monoclinic K2HgSiS4 (space group No. 5) / r2SCAN+rVV10 / number of electrons in occupied 3p states per K atom: 6.0 / occupied K 3p band center relative to the valence band maximum: -13.16 eV / number of electrons in occupied 5d states per Hg atom: 9.9 / occupied Hg 5d band center relative to the valence band maximum: -6.50 eV / number of electrons in occupied 3p states per Si atom: 2.2 / number of electrons in occupied 3p states per S atom: 4.9
C18H13Cl2NO2 (space group P-1) / r2SCAN+rVV10 / number of electrons in occupied 2p states per C atom: 2.7 / occupied C 2p band center relative to the valence band maximum: -4.74 eV / number of electrons in occupied 1s states per H atom: 0.7 / occupied H 1s band center relative to the valence band maximum: -5.30 eV / number of electrons in occupied 2p states per O atom: 4.5 / occupied O 2p band center relative to the valence band maximum: -3.99 eV
monoclinic C10H12N6O (space group No. 15) / r2SCAN+rVV10 / number of electrons in occupied 2p states per C atom: 2.7 / occupied C 2p band center relative to the valence band maximum: -5.21 eV / number of electrons in occupied 1s states per H atom: 0.6 / occupied H 1s band center relative to the valence band maximum: -5.27 eV / number of electrons in occupied 2p states per O atom: 4.4 / occupied O 2p band center relative to the valence band maximum: -3.38 eV
orthorhombic IrGa2 (space group No. 63) / DFT-r2SCAN / number of electrons in occupied 5d states per Ir atom: 8.0 / mean energy of the filled iridium 5d states measured from the Fermi level: -3.30 eV / number of electrons in occupied 4s states per Ga atom: 1.0 / mean energy of the filled gallium 4s states measured from the Fermi level: -7.34 eV / number of electrons in occupied 4p states per Ga atom: 2.1 / mean energy of the filled gallium 4p states measured from the Fermi level: -4.52 eV